Ni2RhPdSi2 [#99]
functional: r²SCAN
CIE L*: 77
redness (a*): 0.00
b* value: 2
chroma C*: 2

Ba6SrZr(BO3)6 [#148], holes
functional: HSE06+SOC
remark: The holes are so heavy that they may hop rather than move in bands, which the calculation assumes
peak τ-scaled power factor σS²/τ at room temperature: 7.6 ×10¹⁰ W/(m K² s)
peak τ-scaled power factor σS²/τ at 600 K: 7.9 ×10¹⁰ W/(m K² s)
peak τ-scaled power factor σS²/τ at 900 K: 7.8 ×10¹⁰ W/(m K² s)

C10H8CdN2O4S [#113], holes
functional: HSE06+SOC
Seebeck coefficient at 600 K and a carrier concentration of 1e+18 cm⁻³: 695 uV/K
Seebeck coefficient at 600 K and a carrier concentration of 1e+19 cm⁻³: 496 uV/K
Seebeck coefficient at 600 K and a carrier concentration of 1e+20 cm⁻³: 299 uV/K
Seebeck coefficient at 600 K and a carrier concentration of 1e+21 cm⁻³: 111 uV/K

BaRh3Cu2 [#191]
functional: r²SCAN
formation enthalpy: -0.05 eV per atom